Simulation summary

We ran r²SCAN+rVV10 on silicon lanthanum zirconium oxynitride glass (Si0.55La0.26Zr0.19O1.034N0.557) (remark: a learned potential made the glass; this method failed its lab check; its conductivities tend to be low) and found that its thermal conductivity at 600 K from Allen-Feldman theory is 0.852 W m-1 K-1.